crystal & space group & system & method & remark & formation energy with Fermi level in mid gap [eV] \\
\hline
tetragonal CuMg$_2$GaS$_4$ & I$\bar{4}$2m, tetragonal & Zn-for-Cu substitution (ZnCu), Δμ at the growth limit of lowest defect ΔH$_f$ & r2SCAN with HSE06 band edges & further charges may be stable & 0.19 \\
hexagonal Al$_4$SiC$_4$ & - & C vacancy defect (VC), 2b site (1/3, 2/3, 0.98), under the growth conditions most favorable for the defect & r2SCAN with HSE06 band edges & further charges may be stable & 1.07 \\
KAu(IO3)4 & C2 & Au vacancy, in equilibrium with the phases into which the crystal would decompose & r2SCAN with HSE06 band edges & further charges may be stable & 2.59 \\
smirnite (Bi$_2$O$_2$(TeO$_3$)) & - & Te interstitial (Te$_\text{i}$), Δμ at the growth limit of lowest defect ΔH$_f$ & r2SCAN+rVV10 with HSE06 band edges & - & 2.08 \\
HgIn4As4Se & R3m & As vacancy, site 3a at 0 0 0.05, in the growth that favours it most & r2SCAN+rVV10 with HSE06 band edges & further charges may be stable & 1.65 \\
cubic ordered GaAs$_{0.75}$P$_{0.25}$ & P$\bar{4}$3m, cubic & P vacancy defect (VP), Δμ at the growth limit of lowest defect ΔH$_f$ & r2SCAN with HSE06 band edges & further charges may be stable & 2.83 \\
monoclinic AgAlGe$_2$O$_6$ & C2/c, monoclinic & Ge vacancy defect (VGe), μ$_i$ fixed by the host's decomposition phases & r2SCAN with HSE06 band edges & further charges may be stable & 3.90 \\
K2LiInAs2 & Cmce & Sn on In's site, in the growth that favours it most & r2SCAN+rVV10 with HSE06 band edges & - & 0.16 \\
MgZn3Se4 & P-43m & Zn on Mg's site, in the growth that favours it most & r2SCAN with HSE06 band edges & - & -0.07 \\
HgZn2Te3 & Cc & N on Te's site, site 4a at 0.13 0.26 0.87, in the growth that favours it most & r2SCAN+rVV10 with HSE06 band edges & - & 2.87 \\
trigonal Ba$_5$Ta$_4$O$_{15}$ & P$\bar{3}$m1, trigonal & F-for-O substitution (FO), 6i site at (0.16, 0.84, 0.39), under the growth conditions most favorable for the defect & r2SCAN with HSE06 band edges & further charges may be stable & -1.28 \\
pabstite (BaSnSi3O9) & - & F_O, position 12l, fractional coordinates 0.09, 0.41, 0.11, optimal growth conditions for incorporating the defect & r2SCAN with HSE06 band edges & - & 0.78 \\
monoclinic Tl$_3$Cu$_3$Ta$_2$S$_8$ & C2, monoclinic & Tl antisite on the Cu site (TlCu), 4c site (0.13, 0.25, 0.68), most favorable growth conditions for this defect & r2SCAN+rVV10 with HSE06 band edges & further charges may be stable & 1.31 \\
orthorhombic ZnSiN$_2$ & Pna2$_1$, orthorhombic & N vacancy defect (VN), 4a (0.11, 0.15, 0.41), allowed μ$_i$ giving the lowest defect ΔH$_f$ & r2SCAN with HSE06 band edges & further charges may be stable & 3.05 \\
orthorhombic BaRh$_2$Ge$_4$S$_6$ & Pbca, orthorhombic & P-for-S substitution (PS), 8c site (0.13, 0.22, 0.88), most favorable growth conditions for this defect & r2SCAN with HSE06 band edges & - & 0.75 \\
3R beta-CuSCN & - & As-for-S substitution (AsS), μ$_i$ fixed by the host's decomposition phases & r2SCAN with HSE06 band edges & - & 0.87 \\